Simulation summary

Crystal; Symmetry; System; Functional; Result; expt.
Br3Cs2I3Sn; #31; -; hybrid DFT (HSE06); calculated direct band gap 1.32 eV; Br3Cs2I3Sn (cubic, Fm-3m): band gap 1.43 eV
hexagonal tungsten carbide; #187; -; DFT-PBEsol; "density of electronic states g(E) within roughly 0.2 eV on either side of the Fermi level 0.146 states/eV per atom; orientationally averaged unscreened plasma frequency 3.314 eV; Drude ħω_p (ab-plane component) 3.348 eV; ωp ∥ c 3.245 eV; directionally averaged resistivity–mean free path product 24.79 10⁻¹⁶ Ω m²; in-plane ρ0 × λ (⊥ c) 23.54 10⁻¹⁶ Ω m²"; -
WO2I2; I4/mmm; -; rev-vdW-DF2; "ρ 6.31 g/cm³; energy relative to competing phases -42 meV atom⁻¹; density of states at the Fermi level 0.21 per eV per atom"; WO2I2 (phase not stated): density 6.39 g/cm³
CaNi2; Fd-3m; on the lattice of CaPd2; DFT-PBEsol; net magnetic moment μ 0.1 μ_B/atom; -
Chevrel-phase Mo6Se8Y; -; -; DFT (r2SCAN); "fraction of incident solar radiation absorbed by a flat surface 60 %; −ε1/ε2 at 633 nm 0.00; optical reflectance for 633 nm light 44 %; visible light transmission (VLT) at 10 nm film thickness 28 %; reflectance difference between polarizations at 633 nm 4 points; ratio of the second-largest to the largest principal plasma energy 0.45"; -
CaBeSi (calcium beryllium silicide); #194; -; DFT (r2SCAN); "ρ 2.25 g/cm³; cohesive energy (E_coh) 3.91 eV per atom; density of states at the Fermi level 0.21 per eV per atom"; -
Ca2Pt2Cd intermetallic; #71; -; DFT (r2SCAN); "fraction of incident solar radiation absorbed by a flat surface 45 %; −ε1/ε2 at 532 nm 0.20; optical reflectance for 532 nm light 47 %; visible light transmission (VLT) at 10 nm film thickness 35 %; reflectance difference between polarizations at 532 nm 31 points"; -
Re5Os2B4 (rhenium osmium boride); #166; -; DFT (r2SCAN); net magnetic moment μ 0.0 μ_B/atom; -
In3NbMo2S6 (indium niobium molybdenum sulfide); #189; -; vdW-DF3-opt2; "ρ 5.51 g/cm³; energy relative to competing phases -14 meV atom⁻¹; density of states at the Fermi level 0.25 per eV per atom"; -
Bi2InSbTe6; Pm; sheet, 2 layers; r2SCAN+D3(BJ); cleavage energy 0.3 J m⁻²; -
silicon carbide; #156; +1.5% (0001) biaxial strain; GFN1-xTB (tight binding); "ΔE vs. the undeformed cell 7.339 meV atom⁻¹; mean in-plane normal stress in the tension-positive convention 6.635 GPa"; -
BrGe2P; #31; free-standing 2D crystal, 2 layers thick; DFT (LDA); cleavage energy 0.2 J m⁻²; -